According to r2SCAN, Mn4Fe3Ni (P-4m2) has a density of states N(E) averaged over approximately EF ± 0.2 eV of 1.133 states/eV per atom, a spin polarisation in the vicinity of the Fermi level of 6.93 % and a largest atomic spin magnetic moment of 2.965 μ_B.

According to HSE06+D3(BJ), a 2D sheet of ordered Zr0.25Ti0.75Se2 (R-3m, no. 166) (layer count 1) has a VBM depth below vacuum of 5.5 eV.

According to PBEsol, SrCuSeF (P4/nmm, no. 129) (remark: doubtful) has a static εr of 13.

At the r2SCAN level, substitutional Cu on the Ag site (Cu_{Ag}) in Y5Rh2Ag (Fmmm, no. 69) (substituted fraction x = 1/4) shows an energy of substitution of 0.5 eV.

According to PBEsol, BeZn3Se2STe (Cm, no. 8) has a softest optical mode frequency at q = 0 (negative if unstable) of 67.93 cm-1, a one-third of the trace of the high-frequency dielectric tensor of 7.253 and a static refractive index n(0) averaged over directions of 2.693.

At the r2SCAN with HSE06 band edges level, interstitial Co in WO3 (P21/c) (remark: further charges may be stable) shows a (+4/+3) CTL above the VBM of 1.12 eV, a (+4/+3) CTL below the CBM of 1.97 eV, a (+3/+2) CTL above the VBM of 1.30 eV, a (+3/+2) CTL below the CBM of 1.78 eV, a (+2/0) CTL above the VBM of 2.69 eV and a (+2/0) CTL below the CBM of 0.40 eV.

According to r2SCAN+SOC, hole carriers in ZnSiAsP (Cc, no. 9) has a thermoelectric power at 900 K and a carrier density of 1e+18 cm⁻³ of 658 μV K⁻¹, a thermoelectric power at 900 K and a carrier density of 1e+19 cm⁻³ of 462 μV K⁻¹, a thermoelectric power at 900 K and a carrier density of 1e+20 cm⁻³ of 278 μV K⁻¹ and a thermoelectric power at 900 K and a carrier density of 1e+21 cm⁻³ of 131 μV K⁻¹.

At the r2SCAN+U level, PbCu3TeO7 (Pnma, no. 62) shows a formation enthalpy of -1.1 eV/atom.